Computed values

According to r²SCAN, a pair made of silicon-site boron and silicon-site boron in alpha-quartz silicon(IV) oxide has an association energy (B_Si¹⁻ + B_Si⁰ ⇌ (B_Si-B_Si)¹⁻, positive means attraction) of 0.59 eV and an association energy (B_Si¹⁻ + B_Si¹⁻ ⇌ (B_Si-B_Si)²⁻, positive means attraction) of -1.34 eV.

According to r²SCAN, a pair made of germanium-site hafnium and oxygen-site fluorine in quartz-type germanium(IV) oxide (remark: F_O–Hf_Ge(-1) has rearranged away from the named sites) has an association energy (F_O¹⁻ + Hf_Ge⁰ ⇌ (F_O-Hf_Ge)¹⁻, positive means attraction) of 0.44 eV.

At the HSE06 level, a pair made of gallium-site titanium and oxygen-site nitrogen in monoclinic gallium sesquioxide (remark: N_O–Ti_Ga(+4) may not be converged) shows an association energy (N_O³⁺ + Ti_Ga¹⁺ ⇌ (N_O-Ti_Ga)⁴⁺, positive means attraction) of -1.40 eV.

At the HSE06 level, a pair made of nitrogen-site carbon and nitrogen-site carbon in wurtzite aluminium nitride [No. 186] (remark: C_N–C_N(+4) may not be converged; C_N(+5) may not be converged) shows an association energy (Fermi energy at the valence band edge, positive means attraction) of 2.19 eV.

At the PBE0 level, Al on Si's site next to B on Si's site in β-Si3N4 [P63/m] shows an association energy (Al_Si⁰ + B_Si⁰ ⇌ (Al_Si-B_Si)⁰, positive means attraction) of 0.85 eV, an association energy (Al_Si¹⁻ + B_Si⁰ ⇌ (Al_Si-B_Si)¹⁻, positive means attraction) of 0.39 eV and an association energy (Al_Si¹⁻ + B_Si¹⁻ ⇌ (Al_Si-B_Si)²⁻, positive means attraction) of -0.56 eV.

At the r²SCAN level, an oxygen–hafnium divacancy in ferroelectric orthorhombic hafnium(IV) oxide (remark: v_Hf–v_O(-4) may not be converged; v_Hf(-4) may not be converged; v_Hf can rearrange into a lower defect) shows an association energy (Vac_Hf⁴⁻ + Vac_O⁰ ⇌ (Vac_Hf-Vac_O)⁴⁻, positive means attraction) of 0.25 eV.

At the HSE06 level, a pair made of a substitutional germanium atom and a substitutional beryllium atom in diamond (carbon) shows an association energy (Fermi energy at the valence band edge, positive means attraction) of 3.22 eV, an association energy (Fermi energy at mid-gap, positive means attraction) of 1.31 eV, an association energy (Fermi energy at the conduction band edge, positive means attraction) of -1.30 eV and an association energy (neutral pair from neutral constituents, positive means attraction) of 3.31 eV.

According to PBE0, a pair made of indium-site tin and indium-site tin in bixbyite diindium trioxide has an association energy (Sn_In¹⁺ + Sn_In¹⁺ ⇌ (Sn_In-Sn_In)²⁺, positive means attraction) of -0.42 eV.

According to HSE06, a pair made of arsenic-site oxygen and gallium-site indium in ZB gallium monoarsenide (remark: the host may rearrange around O_As(-1)) has an association energy (In_Ga⁰ + O_As¹⁻ ⇌ (In_Ga-O_As)¹⁻, positive means attraction) of 0.54 eV.

According to HSE06, a pair made of a substitutional carbon atom and a substitutional bismuth atom in diamond cubic elemental silicon has an association energy (Bi_Si¹⁺ + C_Si⁰ ⇌ (Bi_Si-C_Si)¹⁺, positive means attraction) of -0.01 eV, an association energy (Bi_Si⁰ + C_Si⁰ ⇌ (Bi_Si-C_Si)⁰, positive means attraction) of 0.31 eV and an association energy (Bi_Si⁰ + C_Si⁰ + e⁻ ⇌ (Bi_Si-C_Si)¹⁻, positive means attraction) of 0.44 eV.

At the HSE06 level, P on N's site next to a vacancy of N in wurtzite GaN [P63mc] shows an association energy (Fermi energy at the valence band edge, positive means attraction) of 0.13 eV, an association energy (Fermi energy at mid-gap, positive means attraction) of 0.30 eV, an association energy (Fermi energy at the conduction band edge, positive means attraction) of 1.04 eV and an association energy (neutral pair from neutral constituents, positive means attraction) of 0.68 eV.

At the HSE06 level, a pair made of silicon-site scandium and silicon-site beryllium in 4H-carborundum [No. 186] (remark: Be_Si–Sc_Si can rearrange into a lower defect) shows an association energy (Be_Si⁰ + Sc_Si⁰ ⇌ (Be_Si-Sc_Si)⁰, positive means attraction) of 1.00 eV, an association energy (Be_Si¹⁻ + Sc_Si⁰ ⇌ (Be_Si-Sc_Si)¹⁻, positive means attraction) of 0.92 eV, an association energy (Be_Si¹⁻ + Sc_Si¹⁻ ⇌ (Be_Si-Sc_Si)²⁻, positive means attraction) of 0.11 eV and an association energy (Be_Si²⁻ + Sc_Si¹⁻ ⇌ (Be_Si-Sc_Si)³⁻, positive means attraction) of -0.81 eV.

According to HSE06, a pair made of interstitial hydrogen and oxygen-site nitrogen in tetragonal hafnium(IV) silicate [No. 141] (remark: N_O–H_i(+6) may not be converged; the host may rearrange around N_O–H_i(+6); N_O(+5) may not be converged; the host may rearrange around N_O(+5)) has an association energy (Fermi energy at the valence band edge, positive means attraction) of -1.07 eV.

According to PBE0, a pair made of interstitial hydrogen and an aluminum vacancy defect in α-aluminum(III) oxide (remark: the host may rearrange around v_Al–H_i(+1); v_Al can rearrange into a lower defect) has an association energy (Vac_Al⁰ + Hᵢ¹⁺ ⇌ (Vac_Al-Hᵢ)¹⁺, positive means attraction) of 1.86 eV.

At the HSE06 level, a pair made of interstitial hydrogen and a magnesium vacancy defect in rock-salt magnesium monoxide shows an association energy (Vac_Mg⁰ + Hᵢ¹⁺ ⇌ (Vac_Mg-Hᵢ)¹⁺, positive means attraction) of 1.91 eV, an association energy (Vac_Mg¹⁻ + Hᵢ¹⁺ ⇌ (Vac_Mg-Hᵢ)⁰, positive means attraction) of 2.43 eV, an association energy (Vac_Mg²⁻ + Hᵢ¹⁺ ⇌ (Vac_Mg-Hᵢ)¹⁻, positive means attraction) of 2.77 eV and an association energy (Vac_Mg²⁻ + Hᵢ¹⁻ ⇌ (Vac_Mg-Hᵢ)³⁻, positive means attraction) of -0.55 eV.

At the HSE06 level, a pair made of zirconium-site gallium and oxygen-site fluorine in monoclinic zirconium(IV) oxide (remark: the host may rearrange around F_O–Ga_Zr(+2); the host may rearrange around Ga_Zr(+1)) shows an association energy (F_O¹⁺ + Ga_Zr¹⁺ ⇌ (F_O-Ga_Zr)²⁺, positive means attraction) of 0.05 eV.